* CdAlGaSe3Te (P1, no. 1), -1.5% (100) biaxial strain: r²SCAN frequency of the lowest Γ-point optical mode (negative values denote imaginary frequencies) 58.57 cm^-1, one-third of the trace of the high-frequency dielectric tensor 6.475, zero-frequency electronic refractive index (directional average) 2.545
* Sc2NSe (R-3m): r²SCAN reflectance (λ = 450 nm) 26 %, reflectance (λ = 550 nm) 37 %, reflectance (λ = 633 nm) 31 %, reflectance (λ = 650 nm) 28 %
* BiAlBr6 (P-1, no. 2): r²SCAN+rVV10 convex hull distance ΔE_hull 1 meV/atom, E_coh 2.93 eV per atom, calculated density 4.57 g/cc, formation energy with SOC -0.985 eV per atom
* Ga4Sb3As (P-43m), at 600 K: r²SCAN+rVV10 κ_L 11 W/(m K), isotope-pure lattice thermal conductivity (LTC) 11 W/(m K), phonon thermal conductivity κ_ph in grains of size 100 nm 5.4 W/(m K), thermal diffusivity due to phonons 7.4 mm²/s, constant-volume volumetric heat capacity ρc_v 1.52 MJ/(m³ K), specific-heat-weighted anharmonic phonon linewidth in percent of frequency 1.4